First-principles data

aluminium telluride (space group I4$_1$md) by DFT-PBEsol => density 4.189 g/cm³, mean distance to the nearest neighbour 2.606 Å, lattice constant a 7.670 Å, lattice constant c 11.77 Å, mean distance from the Al site to its 4 nearest neighbours 2.641 Å [expt.: Al2Te3 (hexagonal): density 4.5 g/cm³ (298 K)]
GaGeSbSe glass (atomic ratio Ga:Ge:Sb:Se = 5:8:9:78) by a learned potential => density 4.436 g/cm³, number density 32.641 atoms/nm³
ZrNiSi$_2$ (space group Cmcm) by DFT-r2SCAN => density 5.89 g/cm³, energy above competing phases 9 meV/atom, cohesive energy 5.68 eV/atom, states at Fermi level 0.20 per eV per atom
LaScSb (space group P4/nmm) by r²SCAN+rVV10 => density 5.96 g/cm³
NbRh4In3 (space group I4/mmm) by DFT-r2SCAN => density 10.79 g/cm³, energy above competing phases -10 meV/atom, cohesive energy 4.96 eV/atom, states at Fermi level 0.21 per eV per atom
La2PdZn3Ge4 (space group P-4m2) by DFT-r2SCAN => density 7.38 g/cm³
Ga$_7$B$_3$ (space group R-3m) by DFT-r2SCAN => density 5.10 g/cm³, energy above competing phases 182 meV/atom, cohesive energy 3.66 eV/atom, states at Fermi level 0.21 per eV per atom
CaRuO$_3$(O$_2$) (space group C2/m) by DFT-r2SCAN => density 4.07 g/cm³, energy above competing phases 112 meV/atom, cohesive energy 4.68 eV/atom
Ba$_3$SrCa$_{12}$ (space group P4/mmm) by DFT-r2SCAN => density 2.12 g/cm³
Ti$_6$Sn$_2$O (space group I4/mmm) by DFT-r2SCAN => density 6.16 g/cm³, energy above competing phases 63 meV/atom, cohesive energy 5.04 eV/atom, states at Fermi level 0.70 per eV per atom
La2MgPdO6 (space group R-3) by DFT-r2SCAN => density 6.84 g/cm³
Y3Ni2B6 (space group Immm) by DFT-r2SCAN => density 5.76 g/cm³, energy above competing phases 75 meV/atom, cohesive energy 5.88 eV/atom, states at Fermi level 0.34 per eV per atom
ScAl$_2$B$_6$ (space group P6/mmm) by DFT-r2SCAN => density 3.39 g/cm³, energy above competing phases 35 meV/atom, cohesive energy 5.72 eV/atom, states at Fermi level 0.16 per eV per atom
an amorphous solid of 28.7% BaO, 27.9% Bi2O3, 43.3% SiO2 by moles by r²SCAN+rVV10 (remark: a learned potential made the glass) => density 6.04 g/cm³
Al$_{23.1}$Zr$_{8.9}$Hf$_{8.5}$O$_{39.9}$N$_{19.7}$ glass by r²SCAN+rVV10 (remark: a learned potential made the glass) => density 5.350 g/cm³, Young's modulus 145 GPa, mean coordination of the cations 4.99, mean bond length 1.991 Å, formation energy -2.72 eV/atom
Pt$_6$Al$_2$B (space group Fm-3m) by DFT-r2SCAN => density 15.84 g/cm³, mean distance to the nearest neighbour 2.232 Å, lattice constant a 8.032 Å, mean distance from the Pt site to its first shell of neighbours 2.059 Å